Simulation summary

Q: What does PBEsol give for C6 Nb1 V1 W4 (space group P-6m2) (remark: without LO-TO splitting)?
A: The top zone-centre optical mode is 748 cm⁻¹.